formula  symmetry  method  surface IP [eV]
SnIn<sub>2</sub>MgAs<sub>4</sub> (1 0 2) surface  I-42m, No. 121  r²SCAN+rVV10  5.18